| Crystal | Space group | Theory | Result |
|---|---|---|---|
| lithium superoxide | C2/m, no. 12 | DFT (r2SCAN) | electronic permittivity 3.47 |
| monoclinic aluminium niobate | - | DFT (r2SCAN) | electronic permittivity 3.83; lowest optical vibration at Γ 134 cm⁻¹; highest vibration at Γ, with the longitudinal shift 1037 cm⁻¹; mean frequency of the polar vibrations 351 cm⁻¹ |
| WPo3O9 | R-3 | DFT (r2SCAN) | electronic permittivity 6.20 |
| MgBe2As2 | P-3m1 | hybrid DFT (HSE06) | electronic permittivity 9.46; lowest optical vibration at Γ 100 cm⁻¹; highest vibration at Γ, with the longitudinal shift 507 cm⁻¹ |
| lithium zirconium nitride LiZr₂N₃ | C2/m, no. 12 | DFT (r2SCAN) | electronic permittivity 9.22; lowest optical vibration at Γ 74 cm⁻¹; highest vibration at Γ, with the longitudinal shift 665 cm⁻¹; mean frequency of the polar vibrations 122 cm⁻¹ |
| zinc selenocyanate | Fdd2, no. 43 | DFT (r2SCAN) | electronic permittivity 2.57; lowest optical vibration at Γ 2 cm⁻¹; highest vibration at Γ, with the longitudinal shift 2202 cm⁻¹ |
| tungsten molybdenum oxide WMoO₆ | R3, no. 146 | DFT (r2SCAN) | electronic permittivity 5.55 |
| LiYF4 | I41/a | DFT (r2SCAN) | electronic permittivity 2.25; lowest optical vibration 142 cm⁻¹; highest vibration at Γ, with the longitudinal shift 587 cm⁻¹; frequency of Li in step with its own copies 417 cm⁻¹ |